Computed values

At the r²SCAN+rVV10 level, Sb₃Te₂Se₂ (space group C2/m) shows a band centre from the Fermi level (filled shells, Te 5p) of -3.41 eV, an electrons per atom (filled shells, Se 4p) of 4.4 and a band centre from the Fermi level (filled shells, Se 4p) of -3.76 eV.
At the r²SCAN+rVV10 level, InTi₃Se₆ (space group R-3) shows a band centre from the Fermi level (filled shells, Se 4p) of -3.38 eV.
At the r²SCAN+rVV10 level, Ca3BiTe4 (space group I4/mmm) shows a band centre from the Fermi level (filled shells, Te 5p) of -3.59 eV.